First-principles data

Within LDA, Si₅C₄Ge [Cm, No. 8] is found to have a unit cell volume of 231.8 Å³ and a number of formula units Z of 2.

2MC-Sb₅O₇I was studied in PBE, where its unit cell volume (Z = 4) equals 1109 Å³.

α-GeTe [R3m] was studied in PBEsol, where its unit cell volume (hexagonal axes, 6 atoms) equals 155.9 Å³ and its volume per atom equals 25.99 Å³.

D019 Ti₃Al was studied in HSE06, where its unit cell volume (8 atoms) equals 131.5 Å³.

Within r2SCAN, KC [Immm, No. 71] is found to have a unit cell volume of 210.0 Å³, a number of atoms in the cell of 8 and a volume per atom of 26.25 Å³.

Sc₂Hf₅Zr₃C₅N₅ [P2/c, No. 13] was studied in r2SCAN, where its unit cell volume equals 486.8 Å³ and its number of formula units Z equals 2.

Within LDA, NbAg₃ [P4/nmm, No. 129] is found to have a unit cell volume of 130.4 Å³ and a number of formula units Z of 2.

VNi9Ga2 [P4/mmm] was studied in PBE, where its unit cell volume (12 atoms) equals 135.7 Å³ and its volume per atom equals 11.31 Å³.

Cd₂Al₂Te₅ [C2, No. 5] was studied in r2SCAN, where its unit cell volume equals 603.7 Å³ and its number of atoms in the cell equals 18.

Within r2SCAN, ScAl₃N₄ [Pm, No. 6] is found to have a unit cell volume of 90.63 Å³ and a number of formula units Z of 1.

Within PBEsol, NaRuO3 [R-3c] (remark: not the ground state; doubtful) is found to have a unit cell volume (hexagonal axes) of 320.3 Å³ and a number of atoms in the cell of 30.

RhNbO₄ [Cmmm, No. 65] was studied in PET-OMat-S (machine-learned potential), where its unit cell volume equals 138.1 Å³ and its number of formula units Z equals 2.

c-HfO₂ was studied in PBE+SOC, where its unit cell volume equals 130.6 Å³ and its number of formula units Z equals 4.

Na2TiN2 [C2/c] was studied in r2SCAN, where its unit cell volume equals 292.6 Å³, its number of atoms in the cell equals 20 and its volume per atom equals 14.63 Å³.

Within PBEsol, PbAs2O6 [P-31m] is found to have a unit cell volume (Z = 1) of 115.1 Å³ and a volume per atom of 12.78 Å³.

Sn₂SeTe [R3̄m, No. 166] was studied in SevenNet-l3i5 (machine-learned potential), where its unit cell volume (hexagonal axes) equals 361.5 Å³ and its number of formula units Z equals 3.